r²SCAN+rVV10 gives PuPS4 (No. 2) an average volume per atom of 24 A^3/atom.